| Crystal | Symmetry | Theory | Result |
|---|---|---|---|
| monoclinic TaSbO₅ | P2₁/c | HSE | unit cell volume (Z = 4) 329.3 Å³; volume per atom 11.76 Å³ |
| 1T-cobalt diselenide | - | r²SCAN | unit cell volume 54.75 Å³; number of atoms in the cell 3 |
| trigonal HfP₂O₆F₂ | P3̄m1 | r²SCAN+D3(BJ) | volume of the unit cell (11 atoms) 145.6 Å³; volume per atom 13.24 Å³ |
| Mg4SeTe3 | Pm | PET-OMat-S (machine-learned potential) | unit cell volume 259.9 Å³; number of atoms in the cell 8 |
| cubic Ca₆SbO₈ | Fm3̄m | r²SCAN | volume of the unit cell 877.8 Å³; number of formula units Z 4 |
| monoclinic BiB₂AsO₆ | Pc | r²SCAN | unit-cell volume 270.4 Å³; number of atoms in the cell 20 |
| tetragonal B₂SbP | P4̄m2 | GGA-PBE | volume of the unit cell 59.25 Å³; number of formula units Z 1 |
| cubic Ni₂Al | Fd3̄m | r²SCAN | volume of the unit cell (24 atoms) 283.3 Å³ |
| Ni2Ru2Al5Si3 | Fmm2 | PET-OMat-S (machine-learned potential) | cell volume V 727.3 Å³; number of formula units Z 4 |
| orthorhombic V₂AuS₄ | Imm2 | PET-OMAD-S (machine-learned potential) | unit cell volume 253.8 Å³; number of atoms in the cell 14 |
| Nb6WIn | Pm-3 | r²SCAN | volume of the conventional unit cell (8 atoms) 145.0 Å³; volume per atom 18.12 Å³ |
| ZnBr2 | P42/nmc | r²SCAN+D3(BJ) | unit cell volume 170.0 Å³; number of formula units Z 2 |
| hexagonal ScNi₃Ga₂ | P6/mmm | r²SCAN | conventional cell volume (6 atoms) 82.86 Å³ |
| Cd3Be2S5 | R3m | PET-OMat-S (machine-learned potential) | unit cell volume (hexagonal axes) 635.4 Å³; number of atoms in the cell 30 |
| rhombohedral FeMnO₃ | R3̄ | optPBE-vdW | unit cell volume (hexagonal axes) 296.9 Å³; number of atoms in the cell 30 |
| hexagonal Pt₃AgB | P6̄m2 | r²SCAN | cell volume V 72.90 Å³; number of formula units Z 1 |
| monoclinic SbScS₂Te | Cm | HSE06+D3(BJ) | conventional cell volume (Z = 4) 485.5 Å³ |
| monoclinic dicopper tin trisulfide | Cc | r²SCAN | conventional cell volume 479.1 Å³; number of formula units Z 4 |
| rhombohedral PdAu₃Bi₂ | R3̄m | r²SCAN | cell volume (hexagonal axes) 378.9 Å³; number of atoms in the cell 18 |
| trigonal ZnOsF₆ | P3 | SevenNet-0 (machine-learned potential) | unit-cell volume 335.4 Å³; number of formula units Z 3 |
| tetragonal Sr₂FeO₂F₂ | I4/mmm | HSE | volume of the unit cell 208.6 Å³; number of atoms in the cell 14 |
| trigonal TiAg₂F₈ | P3̄m1 | mBEEF | conventional cell volume 156.5 Å³; number of formula units Z 1 |
| trigonal GaAlNP | P3m1 | GGA-PBEsol | conventional cell volume (Z = 1) 60.11 Å³ |
| wurtzite gallium antimonide | P6₃mc | r²SCAN | unit cell volume (Z = 2) 115.3 Å³ |
| monoclinic Ga₅N₃As₂ | C2 | PET-OMat-S+D3(BJ) (machine-learned potential) | unit cell volume (20 atoms) 305.1 Å³ |
| Cu3In2 | P-3m1 | MACE-MPA-0 (machine-learned potential) | volume of the conventional unit cell (5 atoms) 86.60 Å³ |
| tetragonal ordered Mg₀.₈Zn₀.₂O | I4/mmm | rigid-ion Morse (force field) | unit cell volume (20 atoms) 188.7 Å³ |
| VAg2As2 | R-3m | r²SCAN+rVV10 | volume of the conventional unit cell (hexagonal axes, Z = 3) 267.8 Å³ |
| tetragonal V₇InN₂ | P4/mmm | GGA-PBEsol | volume of the conventional unit cell (10 atoms) 123.7 Å³ |
| Rb2CuBr2Cl2 | Cmce | r²SCAN+rVV10 | cell volume V 823.2 Å³; number of formula units Z 4 |
| orthorhombic Sc₂AgAuSn₂S₈ | Imm2 | HSE | unit cell volume 618.5 Å³; number of atoms in the cell 28 |
| monoclinic Ge₂BiSbTe₅ | Cm | GGA-PBE | cell volume V (Z = 2) 595.0 Å³ |